| Compound | Symmetry | Functional | Unit cell volume (Z = 1) [Å³] |
|---|---|---|---|
| NbMoReWS8 | Pmm2 | LDA | 202.4 |